At the r²SCAN+D4 level, Cu2HfI6 [P-3] shows a net moment of 0.00 μB/formula unit.
At the r2SCAN meta-GGA level, Na6PdSn2 [R-3m] shows a total spin moment per formula unit of 0.00 μB.
According to r²SCAN+rVV10, layered perovskite K2NiF4 has a net moment per formula unit of 0.00 μB.
According to r²SCAN+rVV10, CrPS3 [C2/m] has a total spin moment of 3.0 μB per formula unit.